DFT (r2SCAN) gives AgAsS2 [R-3] a band edge's slope at 300 K (valence edge at a fixed lattice) of 0.27 meV/K, a band edge's zero point shift (valence edge at a fixed lattice) of 53 meV and a band edge's shift at 300 K (valence edge at a fixed lattice) of 113 meV.
DFT (r2SCAN) predicts that beta-Zr2N2S has a band edge's slope at 300 K (conduction edge at a fixed lattice) of -0.03 meV/K, a band edge's zero point shift (conduction edge at a fixed lattice) of -54 meV and a band edge's shift at 300 K (conduction edge at a fixed lattice) of -56 meV.